| formula | space group | system | method | remark | result |
|---|---|---|---|---|---|
| BaIr intermetallic | R$\bar{3}$m, rhombohedral | - | PBEsol | - | density of states within about 0.2 eV of the Fermi level 1.398 states/eV per atom; mean Fermi velocity 2.557 10⁵ m/s; Drude plasma energy (mean over directions) 2.857 eV; Drude plasma energy (in the basal plane) 3.291 eV; resistivity times mean free path, ρλ (mean over directions) 17.43 10⁻¹⁶ Ω m²; resistivity times mean free path, ρλ (in the basal plane) 12.61 10⁻¹⁶ Ω m² |
| chalcopyrite AgAlS$_{2}$ | - | V$_{S}$ defect | r2SCAN with HSE06 band edges | - | zero phonon line (hole capture at charge -1) 2.64 eV; relaxation energy (hole capture at charge -1) 0.41 eV; mean phonon energy (hole capture at charge -1) 30 meV; lower bound on the Huang Rhys factor (hole capture at charge -1) 13.4; classical barrier to nonradiative capture (hole capture at charge -1) 3.08 eV; emission peak if radiative (hole capture at charge -1) 2.24 eV |
| n = 2 Ruddlesden–Popper Ba$_{3}$Hf$_{2}$S$_{7}$ | - | - | PBEsol | - | lowest optical phonon at the zone centre (negative if imaginary) 31.87 cm⁻¹ |
| film of hexagonal BeO(10$\bar{1}$0) on cubic KF(100) | - | - | r2SCAN+rVV10 with HSE06 band edges | - | valence offset (film less substrate) 1.76 eV; conduction offset (film less substrate) 2.96 eV |
| indium aluminum arsenide (In$_{3}$AlAs$_{4}$) | Pm, monoclinic | in the In$_{3}$AlSb$_{4}$ lattice | PBEsol | - | lowest optical phonon at the zone centre (negative if imaginary) 49.22 cm⁻¹ |
| Ga8As7P | F-43m | C on As's site, site 4a at 0 0 0, in the growth that favours it most | r2SCAN with HSE06 band edges | - | formation energy with Fermi level in mid gap 1.43 eV |
| As2 Ba2 Ga2 P1 | C2/m, monoclinic | - | r2SCAN+rVV10 | - | states at the Fermi level per eV per atom of its element (Ba 5d) 0.11; states at the Fermi level per eV per atom of its element (Ga 4s) 0.12; states at the Fermi level per eV per atom of its element (Ga 4p) 0.10; states at the Fermi level per eV per atom of its element (As 4s) 0.033; states at the Fermi level per eV per atom of its element (As 4p) 0.11; states at the Fermi level per eV per atom of its element (P 3p) 0.038 |
| B2 C2 Th1 | P4/mbm, tetragonal | - | r²SCAN | - | bulk modulus 205 GPa |
| Au gate electrode on a-HfSiO$_{4}$ | - | - | r²SCAN | a learned potential made the glass; this method failed a lab check: effective work function on HfO₂ | effective work function 5.00 eV |
| HfCu$_{4}$Ag intermetallic | F$\bar{4}$3m, cubic | - | r²SCAN | - | permittivity at 633 nm (ε1) -11; permittivity at 633 nm (ε2) 21 |
| Ag2 Ge1 Mg1 Se4 | I$\bar{4}$, tetragonal | under uniaxial strain of +1.6% in the [100] direction, other dimensions fixed | r²SCAN | - | lowest optical phonon at the zone centre (negative if imaginary) 23.44 cm⁻¹ |
| θ-Al$_{2}$O$_{3}$ | - | biaxially strained by +2% in the (001) plane, cell otherwise fixed | r²SCAN | - | mean distance to the nearest neighbour 1.801 Å; shortest distance from Al to its first shell of neighbours 1.764 Å; longest distance from Al to its first shell of neighbours 2.035 Å |
| thallium cobalt actinium fluoride (Tl$_{2}$Co$_{3}$AcF$_{12}$) | R$\bar{3}$, rhombohedral | - | r2SCAN+U | - | site moments (Co) 2.82 μB |
| yttrium nickel hafnium nitride (YNiHf$_{2}$N$_{4}$) | Cmcm, orthorhombic | - | r²SCAN | - | sizes of spin moments (with spin-orbit coupling, Ni) 0.67 μB |
| magnesium chromium oxide (Mg$_{2}$CrO$_{4}$) | C2/c, monoclinic | - | r2SCAN+U | - | energy above hull 55 meV/atom; density 3.77 g/cm³ |
| Al0.125Ga0.875P/In0.25Al0.375Ga0.375P on GaP(001) | - | - | HSE06 + spin-orbit coupling | - | electron barrier from the first layer into the second -0.234 eV; hole barrier from the first layer into the second 0.015 eV; calculated first layer's gap 2.230 eV; calculated second layer's gap 2.011 eV |
| Ba$_{2}$CoZn$_{4}$ intermetallic | I4/mmm, tetragonal | - | r²SCAN | - | states at the Fermi level per eV per atom of its element (Ba 5d) 0.72; states at the Fermi level per eV per atom of its element (Co 3d) 0.23; states at the Fermi level per eV per atom of its element (Zn 3d) 0.004 |
| half-Heusler TiNiGe | F$\bar{4}$3m, cubic | +0.8% axial strain in the [111] direction | HLE16 | - | mean electron mass 0.79 m_e |
| Rb6Au2OCl2 | C2/m | - | r2SCAN+rVV10 | - | nearest neighbours (Rb–O) 2.72 Å; nearest neighbours (Rb–Cl) 3.21 Å; nearest neighbours (Rb–Au) 3.42 Å |
| lithium nickel cobalt oxide (Li$_{3}$Ni$_{2}$Co$_{2}$O$_{8}$) | P$\bar{1}$, triclinic | - | r2SCAN+U | - | hole mass (at 18° from [1−1−1]) 0.79 m_e; hole mass (at 18° from [11−1]) 2.1 m_e; hole mass (at 19° from [1−11]) 2.6 m_e |
| Nb$_{3}$Ag intermetallic | C2/m, monoclinic | (001) facet | r²SCAN | - | surface energy 0.86 J/m2 |
| Ba2NiAsN | P4/mmm | - | r²SCAN | - | unscreened plasma energy of free electrons 3.90 eV; least unscreened plasma energy over polarisations 0.75 eV; lowest plasmon 9.33 eV; interband onset 0.89 eV; sunlight absorbed by an opaque piece 56 % |
| cubic diamond (C) | - | (Be$_{C}$ + Si$_{C}$) complex | r²SCAN | - | binding energy (positive if they attract) (Be_C(0) + Si_C(0) → Be_C–Si_C(0)) 2.63 eV; binding energy (positive if they attract) (Be_C(-1) + Si_C(0) → Be_C–Si_C(-1)) 0.10 eV; binding energy (positive if they attract) (Be_C(-2) + Si_C(0) → Be_C–Si_C(-2)) -2.01 eV |
| half-Heusler GdPtSb | - | - | HSE06 | - | electronic permittivity 16.1; refractive index 4.01; birefringence 0.000; reflectance below the gap 0.361; electronic polarisability 14.5 Å³ per formula unit |